{"formula": "DyRh3C", "sg": "Pm-3m", "case": "free holes", "xc": "r2SCAN + SOC", "remark": "The undoped crystal's own electrons and holes change the coefficient by 10 μV/K or more up to 10²⁰ per cm³ at 300 K, up to 10²⁰ at 600 K and up to 10²¹ at 900 K, and the second set's often at heavier doping and lower temperature too. Those values, of which some even have their sign reversed, hang on the overlap, and on giving electrons and holes the same relaxation time. r2SCAN can close a real gap. In the DFT code and without spin-orbit coupling, HSE06 gives these bands no gap", "900 K Seebeck coefficient when doped to 1e+18 carriers per cubic centimeter [μV K⁻¹]": -7, "900 K Seebeck coefficient when doped to 1e+19 carriers per cubic centimeter [μV K⁻¹]": -7, "900 K Seebeck coefficient when doped to 1e+20 carriers per cubic centimeter [μV K⁻¹]": -4, "900 K Seebeck coefficient when doped to 1e+21 carriers per cubic centimeter [μV K⁻¹]": 28}
{"formula": "Mg3Si2O5(OH)4", "sg": "P31m", "case": "electrons as charge carriers", "xc": "r2SCAN + SOC", "900 K Seebeck coefficient when doped to 1e+18 carriers per cubic centimeter [μV K⁻¹]": -552, "900 K Seebeck coefficient when doped to 1e+19 carriers per cubic centimeter [μV K⁻¹]": -355, "900 K Seebeck coefficient when doped to 1e+20 carriers per cubic centimeter [μV K⁻¹]": -170}
{"formula": "MgCd4Se5", "sg": "R3m", "case": "electrons", "xc": "HSE06 + SOC", "900 K Seebeck coefficient when doped to 1e+18 carriers per cubic centimeter [μV K⁻¹]": -383, "900 K Seebeck coefficient when doped to 1e+19 carriers per cubic centimeter [μV K⁻¹]": -196, "900 K Seebeck coefficient when doped to 1e+20 carriers per cubic centimeter [μV K⁻¹]": -61}
{"formula": "Mg2ZnSeS2", "sg": "Cmc2_1", "case": "electrons as charge carriers", "xc": "HSE06 + SOC", "900 K Seebeck coefficient when doped to 1e+18 carriers per cubic centimeter [μV K⁻¹]": -448, "900 K Seebeck coefficient when doped to 1e+19 carriers per cubic centimeter [μV K⁻¹]": -255, "900 K Seebeck coefficient when doped to 1e+20 carriers per cubic centimeter [μV K⁻¹]": -95}
{"formula": "C5H6BiCl4N", "sg": "Cc", "case": "free holes", "xc": "HSE06 + SOC", "900 K Seebeck coefficient when doped to 1e+18 carriers per cubic centimeter [μV K⁻¹]": 726, "900 K Seebeck coefficient when doped to 1e+19 carriers per cubic centimeter [μV K⁻¹]": 527, "900 K Seebeck coefficient when doped to 1e+20 carriers per cubic centimeter [μV K⁻¹]": 330, "900 K Seebeck coefficient when doped to 1e+21 carriers per cubic centimeter [μV K⁻¹]": 137}
{"formula": "CaAu2F12", "sg": "C2", "case": "free holes", "xc": "HSE06 + SOC", "remark": "The holes are so heavy that they may hop rather than move in bands, which the calculation assumes", "900 K Seebeck coefficient when doped to 1e+18 carriers per cubic centimeter [μV K⁻¹]": 867, "900 K Seebeck coefficient when doped to 1e+19 carriers per cubic centimeter [μV K⁻¹]": 668, "900 K Seebeck coefficient when doped to 1e+20 carriers per cubic centimeter [μV K⁻¹]": 470, "900 K Seebeck coefficient when doped to 1e+21 carriers per cubic centimeter [μV K⁻¹]": 268}
{"formula": "Sr2AuN", "sg": "Cmcm", "case": "free holes", "xc": "r2SCAN + SOC", "remark": "The undoped crystal's own electrons and holes change the coefficient by 10 μV/K or more up to 10²⁰ per cm³ at 300 K, up to 10²⁰ at 600 K and up to 10²¹ at 900 K, and the second set's often at heavier doping and lower temperature too. Those values, of which some even have their sign reversed, hang on the gap, and on giving electrons and holes the same relaxation time. r2SCAN can close a real gap", "900 K Seebeck coefficient when doped to 1e+18 carriers per cubic centimeter [μV K⁻¹]": -49, "900 K Seebeck coefficient when doped to 1e+19 carriers per cubic centimeter [μV K⁻¹]": -48, "900 K Seebeck coefficient when doped to 1e+20 carriers per cubic centimeter [μV K⁻¹]": -32, "900 K Seebeck coefficient when doped to 1e+21 carriers per cubic centimeter [μV K⁻¹]": 57}
{"formula": "Mg2SeS", "sg": "R-3m", "case": "holes", "xc": "r2SCAN + SOC", "900 K Seebeck coefficient when doped to 1e+18 carriers per cubic centimeter [μV K⁻¹]": 680, "900 K Seebeck coefficient when doped to 1e+19 carriers per cubic centimeter [μV K⁻¹]": 483, "900 K Seebeck coefficient when doped to 1e+20 carriers per cubic centimeter [μV K⁻¹]": 292, "900 K Seebeck coefficient when doped to 1e+21 carriers per cubic centimeter [μV K⁻¹]": 140}